Within r2SCAN+rVV10, Ti$_{3}$AlC$_{2}$(0001)/BAs(110) is found to have a shortest distance across of 2.21 Å and an interface dipole of -0.0518 eV.

Within r2SCAN+rVV10 shifted to the HSE06 gap, RbPbTaS$_{4}$ in P2$_{1}$/m is found to have a refractive index at 589 nm (nearly perpendicular to the ab plane) of 2.42, a refractive index at 589 nm (along b) of 2.48 and a refractive index at 589 nm (at 3° from a) of 2.62.

Ta$_{3}$W$_{2}$Mo in Cmmm was studied in DFT (r2SCAN), where its elastic constant (C44) equals 62.8 GPa, its elastic constant (C55) equals 62.3 GPa and its elastic constant (C66) equals 95.6 GPa.

Cr$_{2}$TeO$_{6}$ in P-31m was studied in r2SCAN+rVV10, where its magnetic moment equals 0.00 μB/atom.

Within DFT (r2SCAN), KNa2YSi6O15 in Imma is found to have a formation energy of -3.00 eV/atom.

Within r2SCAN+rVV10, BiSF in Pnma is found to have a rms displacement at 298 K (Bi, a) of 0.114 Å, a rms displacement at 298 K (Bi, b) of 0.100 Å, a rms displacement at 298 K (Bi, c) of 0.119 Å, a rms displacement at 298 K (S, a) of 0.096 Å, a rms displacement at 298 K (S, b) of 0.088 Å and a rms displacement at 298 K (S, c) of 0.094 Å.

Within hybrid DFT (HSE06), NpTe$_{2}$Br$_{2}$ in C2/m is found to have a calculated band gap of 0.50 eV.

Within DFT (r2SCAN), Ti$_{2}$FeAs in P2$_{1}$/m is found to have a largest spin moment within a sphere of 1.82 μB.